First-principles data

r2SCAN gives LiGeTe2 [P-1] a unit cell volume (Z = 6) of 704.9 Å³.

LDA gives RbMnSb [P4/nmm, #129] a unit cell volume of 165.8 Å³ and a number of formula units Z of 2.